| Crystal | Symmetry | Theory | Result |
|---|---|---|---|
| rhombohedral F8Fr3Zn2 | R-3m | r2SCAN | net spin moment (with spin-orbit coupling) 0.87 μB per formula unit |
| orthorhombic Ru2SnY2 | Immm | r2SCAN | reflectance (450 nm) 48 %; reflectance (550 nm) 52 %; reflectance (633 nm) 53 %; reflectance (650 nm) 54 % |
| monoclinic GeLa2Pt6 | C2/m | r2SCAN | elastic constant (C11) 239 GPa; elastic constant (C12) 120 GPa; elastic constant (C13) 119 GPa; elastic constant (C22) 254 GPa; elastic constant (C23) 116 GPa; elastic constant (C33) 223 GPa |
| Na2ThTeO6 | R-3 | r2SCAN shifted to the HSE06 gap | refractive index at 589 nm (across c) 1.85; refractive index at 589 nm (along c) 1.84 |
| tetragonal Au2CrPd | P4/mmm | HSE06 | lowest optical phonon at the zone centre (negative if imaginary) 95.51 cm⁻¹ |
| rhombohedral GeSiSr4 | R-3m | r2SCAN | mean Bader charge (Sr) 1.30 e; mean Bader charge (Ge) -2.59 e; mean Bader charge (Si) -2.61 e |
| O6OsSr2Zn double perovskite | - | r2SCAN | net magnetic moment 0.20 μB/atom |
| monoclinic CdGe3Li6S4Se4Te2 | C2 | HSE06 | calculated band gap 2.72 eV |